{"formula": "CoGeTb(101) slab", "sg": "Pnma", "xc": "r²SCAN", "E_surf [J/m²]": 1.13}
{"formula": "SrTiF5", "sg": "P21/c", "xc": "HSE", "magnitude of the largest Ti magnetic moment within atomic spheres [Bohr magnetons]": 0.70}
{"formula": "FeGe2LaO7", "sg": "P3_121", "xc": "r2SCAN+U", "formation energy [eV atom⁻¹]": -2.28}
{"formula": "AlB2-type HfB2", "sg": "P6/mmm", "case": "electrons", "xc": "HSE06 + spin-orbit coupling", "Seebeck coefficient S at T = 900 K and doping concentration 1e+18 cm⁻³ [μV/K]": -29, "Seebeck coefficient S at T = 900 K and doping concentration 1e+19 cm⁻³ [μV/K]": -29, "Seebeck coefficient S at T = 900 K and doping concentration 1e+20 cm⁻³ [μV/K]": -29, "Seebeck coefficient S at T = 900 K and doping concentration 1e+21 cm⁻³ [μV/K]": -25}
{"formula": "F3NbO", "sg": "P4_2/mnm", "xc": "HSE", "calculated VBM–CBM gap [eV]": 4.89}
{"formula": "Ag8Se6Ti", "sg": "Pmn2_1", "xc": "HSE", "calculated minimum direct band gap [eV]": 1.31, "calculated band gap with SOC [eV]": 1.29}
{"formula": "alpha-quartz O2Si", "sg": "P3_221", "case": "C incorporated on the Si sublattice adjacent to Mg incorporated on the Si sublattice (C_Si–Mg_Si)", "xc": "r²SCAN", "remark": "C_Si–Mg_Si(+2) can rearrange into a lower defect; the host may rearrange around C_Si–Mg_Si(+2); the host may rearrange around C_Si–Mg_Si(+1); C_Si–Mg_Si can rearrange into a lower defect", "double donor level (+2/+1) above E_v [eV]": -0.26}
{"formula": "Fe2RhSc8", "sg": "C2/m", "xc": "r²SCAN", "average Sc Bader charge [e]": 1.13, "average Fe Bader charge [e]": -2.96, "average Rh Bader charge [e]": -3.14}
{"formula": "ordered In0.4Al0.6N", "sg": "R3m", "case": "+2% (0001) biaxial strain", "xc": "r²SCAN", "lowest zone-centre optic mode frequency (negative when imaginary) [cm^-1]": 65.21, "direction-averaged optical dielectric constant": 5.468, "directionally averaged long-wavelength refractive index": 2.338}
{"formula": "SSe2", "sg": "P2_1", "xc": "r2SCAN+rVV10", "formation energy [eV atom⁻¹]": 0.04}
{"formula": "ordered Mg0.5Zn0.5Se", "sg": "P-4m2", "case": "periodic 1/1 multilayer", "xc": "r²SCAN", "lattice thermal conductivity (κ_xx + κ_yy + κ_zz)/3 at 300 K [W/(m K)]": 16.01, "phonon thermal conductivity perpendicular to the c-axis at 300 K [W/(m K)]": 16.85, "phonon thermal conductivity along the c-axis at 300 K [W/(m K)]": 14.33, "isotopically pure lattice thermal conductivity κ_pure at 300 K, averaged over x, y and z [W/(m K)]": 17.10}
{"formula": "GeHfO6Sn", "sg": "P312", "xc": "SOGGA11", "lowest zone-centre optic mode frequency (negative when imaginary) [cm^-1]": 91.26}